First-principles data

We ran r²SCAN with HSE06 band edges on a missing tin atom (VSn) in SnPtCa2O6 (space group P21/c) (in the growth limit that most favours this defect) and found that its formation energy with Fermi level at valence band top (charge -3) is 7.66 eV and its formation energy with Fermi level at valence band top (charge -4) is 9.41 eV.

When a scheelite-type CaZnF4(001)/cubic MgS(100) junction is calculated with r²SCAN+rVV10, the work of separation is 1.34 J/m², the shortest distance across is 1.94 Å and the interface dipole is 1.11 eV.

We ran r2SCAN meta-GGA on the (001) face of CdLiBO3 (space group P-1) (11.0 Å thick) and found that its surface electron affinity is 2.98 eV.

When V4Ta2Ge3N3 (space group C2/c) is calculated with r2SCAN meta-GGA, the plasma frequency is 2.68 eV, the rms Fermi velocity is 2.60 ×10⁵ m/s, the resistivity times mean free path is 19.8 ×10⁻¹⁶ Ω m², the lowest plasma frequency is 1.95 eV, the highest plasma frequency is 3.01 eV and the resistivity times mean free path along best axis is 16.3 ×10⁻¹⁶ Ω m².

When the (001) surface of Cu3PSe3S (space group Cm) (ending in half a plane of Cu over 2 Se and, on the other side, ending in half a plane of Cu over Se) is calculated with r2SCAN meta-GGA, the mean surface energy is 0.42 J/m² and the mean tensile surface stress averaged over directions is 0.0 N/m.

We ran r²SCAN+rVV10 and HSE06 on C12H14CuN4O5 (space group C2) (remark: signs depend on the cell's orientation) and found that its piezoelectric stress coefficient (e14) is 0.05 C/m², its piezoelectric stress coefficient (e16) is 0.05 C/m², its piezoelectric stress coefficient (e21) is 0.03 C/m², its piezoelectric stress coefficient (e22) is -0.13 C/m², its piezoelectric stress coefficient (e23) is -0.03 C/m² and its piezoelectric stress coefficient (e25) is 0.04 C/m².

We ran DFT (PBEsol) on Zn2SrCs2S4 (space group C2/m) and found that its volume is 27.0 Å³/atom.

We ran r2SCAN meta-GGA on SrMg2V2O8 (space group I41cd) and found that its largest Pockels coefficient is 0.66 pm/V, its largest n3r is 4.25 pm/V and its largest n3r over the permittivity along the field is 0.32 pm/V.

We ran RPBE on A15 GaCr3 and found that its spin moment of Cr is 0.00 μB.

When GaZn4Cu3Ni2 (space group P4/mmm) (spin-orbit: if heavy) is calculated with phonons alone in r²SCAN, at 300 K, the phonon-limited resistivity at 300 K in r2SCAN, with any correction for spin-orbit coupling is 6.55 μΩ cm and the mean free path of electrons at 300 K in r2SCAN, with any correction for spin-orbit coupling is 13.7 nm.

We ran r2SCAN meta-GGA on PtCaTl2O6 (space group P21/c) and found that its field gradient Vzz (Tl) is -21.4 ×10²¹ V/m², its field gradient's asymmetry (Tl) is 0.69, its field gradient Vzz (Ca) is 3.68 ×10²¹ V/m², its field gradient's asymmetry (Ca) is 0.85, its quadrupole coupling size (Ca) is 3.63 MHz and its highest NQR line (Ca) is 0.718 MHz.

When CoAu7 (space group Fm-3m) (using the Ir7Co cell parameters) is calculated with SevenNet-l3i5 (machine-learned potential), the longitudinal speed of sound in a polycrystal is 4.640 km/s, the transverse speed of sound in a polycrystal is 1.782 km/s and the elastic Debye temperature is 248.6 K.

When p-type carriers in chalcopyrite SnMgAs2 (space group I-42d) is calculated with HSE06 + SOC, the Seebeck coefficient at 900 K (doping 1e+18 per cm³) is 656 μV/K, the Seebeck coefficient at 900 K (doping 1e+19 per cm³) is 459 μV/K, the Seebeck coefficient at 900 K (doping 1e+20 per cm³) is 271 μV/K and the Seebeck coefficient at 900 K (doping 1e+21 per cm³) is 120 μV/K.

When Al6CuRu2 (space group C2/m) is calculated with r2SCAN meta-GGA, the volume is 13.8 Å³/atom.

We ran HSE06 hybrid DFT on a hafnium dopant on an aluminum site paired with a silicon dopant on an aluminum site (HfAl–SiAl) in corundum (Al2O3) (remark: Hf_Al–Si_Al(-4) can rearrange into a lower defect; some electrons of Hf_Al–Si_Al(-4) may be the host's own; some electrons of Hf_Al(-2) may be the host's own; some electrons of Si_Al(-3) may be the host's own) and found that its binding energy (positive if they attract) (Fermi level at the conduction band's bottom) is 2.07 eV.

We ran r²SCAN+rVV10 on melt-quenched amorphous In25.5Zn12.5Sn3.8O58.2 (remark: a learned potential made the glass) and found that its electronic dielectric constant is 4.53 and its static dielectric constant is 16.2.

We ran r²SCAN and r²SCAN+rVV10 on In2TeS2 (space group I41md) and found that its largest Pockels coefficient is 2.11 pm/V, its largest n3r is 26.0 pm/V and its largest n3r over the permittivity along the field is 3.67 pm/V.

We ran r²SCAN and HSE06 on melilite-type Be2Gd2GeO7 (remark: signs depend on the cell's orientation) and found that its piezoelectric stress coefficient (e14) is 0.23 C/m² and its piezoelectric stress coefficient (e36) is 0.20 C/m².

We ran r²SCAN and r²SCAN+rVV10 on SiSeS (space group Ima2) (remark: signs depend on the cell's orientation) and found that its Pockels coefficient (r42) is -0.45 pm/V, its Pockels coefficient (r23) is -0.25 pm/V, its Pockels coefficient (r33) is 0.16 pm/V, its Pockels coefficient (r13) is 0.04 pm/V and its Pockels coefficient (r51) is -0.02 pm/V.

When RbZnH2Se2O6Cl (space group P2/c) (at a temperature of 300 K) is calculated with r2SCAN meta-GGA, the cubic forces at classical thermal displacements percent of harmonic is 17.

When LaY4LuO9 (space group Cm) is calculated with ωB97X, the calculated band gap is 10.69 eV.

When ordered RbI0.5Br0.5 (space group R-3m) is calculated with r²SCAN + SOC, the valence spin splitting is 0.00 meV, the valence spin splitting coefficient α is 0.00 eV Å, the conduction spin splitting is 0.00 meV and the conduction spin splitting coefficient α is 0.00 eV Å.

When holes in La2TeS2 (space group P-3m1) is calculated with r²SCAN + SOC, the Seebeck coefficient at 300 K (doping 1e+18 per cm³) is 460 μV/K, the Seebeck coefficient at 300 K (doping 1e+19 per cm³) is 272 μV/K, the Seebeck coefficient at 300 K (doping 1e+20 per cm³) is 135 μV/K and the Seebeck coefficient at 300 K (doping 1e+21 per cm³) is 68 μV/K.

When SrZnCoP2O8 (space group P-1) is calculated with r²SCAN+U, the elastic constant (C24) is -7.9 GPa, the elastic constant (C25) is 8.1 GPa, the elastic constant (C26) is 5.8 GPa, the elastic constant (C34) is 4.8 GPa, the elastic constant (C35) is 7.8 GPa and the elastic constant (C36) is 3.8 GPa.